Q: What does r2SCAN meta-GGA give for V3AlH3 [Pm-3n]?
A: The volume of the conventional unit cell (14 atoms) is 124.0 Å³ and the volume per atom is 8.860 Å³.